Calculated properties

BaCu2Sn2 (P4/nmm)
functional: DFT (r2SCAN)
⟨V_Bader⟩(Ba): 26.2 Å3
⟨V_Bader⟩(Cu): 18.4 Å3
⟨V_Bader⟩(Sn): 27.2 Å3

Y3PdSi2 (Pnma)
functional: DFT (r2SCAN)
⟨V_Bader⟩(Y): 17.3 Å3
⟨V_Bader⟩(Pd): 24.2 Å3
⟨V_Bader⟩(Si): 30.7 Å3

K2IrTa3O12 (R-3m)
functional: DFT (r2SCAN)
⟨V_Bader⟩(K): 24.5 Å3
⟨V_Bader⟩(Ir): 10.0 Å3
⟨V_Bader⟩(Ta): 8.9 Å3
⟨V_Bader⟩(O): 15.7 Å3

cubic CaF₁₂Mn₃Tl₄ (No. 229)
functional: r2SCAN+U
⟨V_Bader⟩(Tl): 26.7 Å3
⟨V_Bader⟩(Ca): 10.9 Å3
⟨V_Bader⟩(Mn): 9.7 Å3
⟨V_Bader⟩(F): 14.1 Å3